[r2SCAN+rVV10] hexagonal tantalum disulfide (0001) grown on monoclinic tin niobate (100) (remark: this method failed a lab check: work of separation): W_sep = 0.26 J/m^2
[r2SCAN+rVV10] Pm-3m PdCu3(100) on Ia-3 Pr2O3(100) (remark: this method failed a lab check: work of separation): W_sep = 1.10 J/m^2
[r2SCAN+rVV10] tetragonal copper tungsten sulfide (001) grown on orthorhombic barium metaniobate (021): W_sep = 0.24 J/m^2, smallest cross-interface atomic separation = 2.93 Å, interface dipole potential step ΔV = 0.16 eV
[r2SCAN+rVV10] rhombohedral KPrS₂(101̄4) grown on cubic indium phosphide (110): W_sep = 0.60 J/m^2, smallest cross-interface atomic separation = 2.65 Å, interface dipole potential step ΔV = -1.33 eV